First-principles data

formula	space group	case	theory	remark	result
W-Fe-Ru-Zn compound WFeRuZn	F-43m	-	r²SCAN	-	interband imaginary permittivity ε″ at 3 eV 29; interband imaginary permittivity ε″ at 5 eV 11
FeCo2Sn3	Pmma	-	r²SCAN	-	calculated bandgap energy 0.00 eV
magnesium cadmium zinc selenide (MgCdZn2Se4)	I-42m	Li-for-Cd substitution	r²SCAN+rVV10 with HSE06 band edges	further charges may be stable	ZPL energy for electron capture by the 0 charge state 2.00 eV; Franck–Condon shift for electron capture at charge 0 0.46 eV; mean phonon energy E_ph for capture of an electron by the 0 charge state 26 meV; lower bound to the Huang-Rhys S factor for electron capture at a centre in charge state 0 17.6; classical barrier for nonradiative electron capture in the 0 charge state 1.28 eV; emission maximum assuming radiative electron capture by a center of charge 0 1.54 eV
BaPt2In9	P6/mmm	-	r²SCAN	-	free-carrier plasma energy without interband screening 3.52 eV; minimum unscreened ħω_p over polarizations 3.45 eV; lowest plasmon energy 11.43 eV; localised surface plasmon Q factor (−ε_1/ε_2) for 633 nm light 0.68; α_s (opaque sample) 31 %; visible transmittance T_vis at a film thickness of 10 nm 19 %
AgCuCdSiTe4	I-4	(103) surface, ending in Te over Si, from the bulk band edges	HSE06	-	surface ionisation energy 5.31 eV
Ni-Pt-Ga compound Ni6PtGa	P-6m2	-	r²SCAN+SOC	-	Pt orbital magnetic moment (spin quantization axis along c) 0.091 μ_B; platinum orbital moment m_orb for S ∥ a 0.106 μ_B
Ta-Mo-Ru-Pt compound TaMoRuPt	Ama2	-	HSEsol+SOC	-	cell volume per atom 15.1 A^3/atom
barium gold germanide (Ba3Au4Ge2)	C2/m	-	r²SCAN	-	σ_abs/V for a small spherical nanoparticle in water at λ = 400–700 nm 30 μm²/μm³; σ_abs/V for a small spherical nanoparticle in water at λ = 700–1350 nm 5.8 μm²/μm³